Bi5Al3Br12 (R-3c) by r2SCAN shifted to the HSE06 gap with spin–orbit coupling => refractive index at 589 nm (across c) 2.21, refractive index at 589 nm (along c) 2.79